{"compound": "tetragonal intermetallic VNi2Zn3", "space_group": "P4/mmm", "method": "r²SCAN+rVV10", "calculated band gap [eV]": 0.0}
{"compound": "tetragonal intermetallic SrZrRh", "space_group": "P4/nmm", "method": "DFT (r2SCAN)", "calculated band gap [eV]": 0.0}
{"compound": "La2ScInN4", "space_group": "P4/mmm", "method": "hybrid DFT (HSE06)", "calculated band gap [eV]": 0.0}
{"compound": "tetragonal ClCuSSr", "space_group": "P4/nmm", "method": "LDA+SOC", "calculated band gap [eV]": 0.8}